First-principles data

With r2SCAN+rVV10, we obtain for C24H18Cl2N2PdS2 [P-1] an energy above the hull (EAH) of 216 meV per atom, a crystal binding energy relative to isolated atoms of 5.14 eV per atom and a D_calc of 1.78 g/cm³. Calculations on CsBiTeO6 [P312] with r2SCAN yield an energy above the hull (EAH) of 27 meV per atom, a crystal binding energy relative to isolated atoms of 3.69 eV per atom, a D_calc of 5.41 g/cm³ and a formation energy per atom including spin-orbit coupling of -1.154 eV per atom. With r2SCAN+rVV10, we obtain for C10H10N4O4S2 [P21/c] an energy above the hull (EAH) of 183 meV per atom, a crystal binding energy relative to isolated atoms of 4.89 eV per atom and a D_calc of 1.82 g/cm³. Calculations on sodium iron oxide (Na3Fe2O6) [C2] with r2SCAN+U yield an energy above the hull (EAH) of 78 meV per atom and a D_calc of 3.66 g/cm³. Calculations on K2LiAsBr6 [R-3] with r2SCAN+rVV10 yield an energy above the hull (EAH) of 30 meV per atom, a crystal binding energy relative to isolated atoms of 2.85 eV per atom and a D_calc of 3.66 g/cm³. Calculations on cerium indium chloride (CeIn3Cl6) [P2_1/c] with r2SCAN+U yield an energy above the hull (EAH) of 41 meV per atom and a D_calc of 3.54 g/cm³. Measurements on Eu2B5O9Br (Pnn2) find a density of 4.53 g/cm³ (single crystal, measured density). Calculations on Eu2B5O9Br [Pnn2] with r2SCAN yield an energy above the hull (EAH) of 0.0 meV per atom, a crystal binding energy relative to isolated atoms of 6.45 eV per atom and a D_calc of 4.55 g/cm³. Calculations on Tl2CaSnCl6 [R3] with r2SCAN+rVV10 yield an energy above the hull (EAH) of 49 meV per atom, a crystal binding energy relative to isolated atoms of 3.49 eV per atom, a D_calc of 4.30 g/cm³ and a formation energy per atom including spin-orbit coupling of -1.623 eV per atom.